r²SCAN with HSE06 band edges gives interstitial P in Na3BP2 (P21/c) a full width at half maximum of the emission band at 300 K for electron capture at charge 0 of 0.40 eV.

r²SCAN+rVV10 with HSE06 band edges gives Fm-3m LiF(100) on Pnma PrScO3(101), fit 2 (remark: 4f levels left out) an Ev(LiF) - Ev(PrScO3) of -3.56 eV and an Ec(LiF) - Ec(PrScO3) of 2.22 eV.

DFT-r2SCAN gives Sc5P4Se (I4/m) a ρ(300 K) of 15 μΩ-cm.

DFT-r2SCAN gives Ca2Bi2O2Se3 (C2/m, #12) an average energy of the polar longitudinal-optic modes of 26 meV.

r²SCAN+rVV10 gives monolayer WSSe (S side down) on W(110) an unrelaxed work of separation W_sep of 1.61 J m-2, a vertical distance between the monolayer and the surface of 2.39 Å, a contact work function of 5.02 eV and a change in E_vac after adding the 2D layer of -1.08 eV.

r²SCAN with spin–orbit coupling gives p-type carriers in SrGa4O7 (C2/c, #15) a peak relaxation-time-normalized power factor at 300 K of 11 ×10¹⁰ W/(m K² s), a peak relaxation-time-normalized power factor at 600 K of 15 ×10¹⁰ W/(m K² s) and a peak relaxation-time-normalized power factor at 900 K of 16 ×10¹⁰ W/(m K² s).

DFT-r2SCAN gives La2Cu3GaAl4 (P-4m2, #115) a K0 of 88 GPa.

HSE06 with spin–orbit coupling predicts that BaPd2P4 (I4/mmm, #139) has a Seebeck coefficient S (undoped, DOS scattering, 300 K) of -1 uV/K, a Seebeck coefficient S (undoped, DOS scattering, 600 K) of -11 uV/K and a Seebeck coefficient S (undoped, DOS scattering, 900 K) of -15 uV/K.

DFT-r2SCAN predicts that NiAu6Zn3 (P2_1/m, #11) has a calculated Eg (with SOC) of 0.00 eV.

MACE-MPA-0 (machine-learned potential) gives TiCrPd4 (C2/m) (remark: not the ground state) a formation enthalpy of -0.3 eV/atom.

r²SCAN+rVV10 gives Rb3S2F (P6_3/m, #176) a volume per atom of 29 Å^3/atom.

DFT-r2SCAN predicts that MgMoN2 (P6_3/mmc, #194) (at 600 K) has a median group speed of heat-carrying modes in the direction of poorest heat conduction of 3.7 km s⁻¹ and a median lifetime of phonons carrying heat along the worst-conducting direction of 10 ps.

DFT-HSE06 predicts that H_i in Cu2CdGeTe2Se2 (C2, #5) has a (+1/0) defect level above the top of the valence band of 0.79 eV and a donor ionization energy (+1/0) of 0.00 eV.

DFT-r2SCAN predicts that Ca6Zn2O (P2_1/c, #14) has an elastic tensor component C11 of 52.3 GPa, an elastic tensor component C12 of 21.3 GPa, an elastic tensor component C13 of 30.4 GPa, an elastic tensor component C22 of 32.6 GPa, an elastic tensor component C23 of 18.5 GPa and an elastic tensor component C33 of 39.7 GPa.

DFT-r2SCAN gives the (211) surface of Ni2TaAl (Fm-3m) (no spin) a specific surface energy of 2.5 J m-2.

DFT-r2SCAN predicts that MnAl3 (I4/mmm) has a dNN(Al–Al) of 2.71 Å and a minimum Mn–Al interatomic distance of 2.71 Å.

r²SCAN+U gives MnBPO4(OH)2 (P3221) a volume per atom of 10 Å^3/atom.

DFT-r2SCAN predicts that LiZr2S3 (C2/m, #12) (no spin) has a volume per atom of 18 Å^3/atom.

r²SCAN+rVV10 gives Fm-3m CaS(100) on R-3m RbTmS2(10-11), fit 3 an interfacial work of separation of 0.329 J m-2, a closest atomic contact across the interface of 3.00 Å and a potential step due to the interface dipole of 1.47 eV.

DD-r²SCANH with spin-orbit coupling predicts that Cu2Al2SeS3 (C2, #5) has a calculated bandgap energy of 3.2 eV.

DFT-r2SCAN gives Sc6RuBi2 (P-62m) a calculated Eg (with SOC) of 0.00 eV.

G0W0 from r²SCAN (with r²SCAN's spin-orbit coupling added) predicts that CdSe2 (P-421m) has a smallest direct bandgap in single-shot GW (G₀W₀) with spin–orbit effects of 2.16 eV and a calculated direct QP gap minus fundamental QP gap (G_0W_0, SOC included) of 0.24 eV.

DFT-r2SCAN gives La2In3Ga (Pmm2) a volume per atom of 28 Å^3/atom.

r²SCAN+rVV10 gives C26H24Cd2N6O14 (P-1) a N 2p orbital occupancy per atom of 2.9, a VBM-referenced center of mass of the occupied N 2p partial DOS of -5.44 eV, a H 1s orbital occupancy per atom of 0.6, a VBM-referenced center of mass of the occupied H 1s partial DOS of -5.79 eV, a Cd 4d orbital occupancy per atom of 10 and a VBM-referenced center of mass of the occupied Cd 4d partial DOS of -6.30 eV.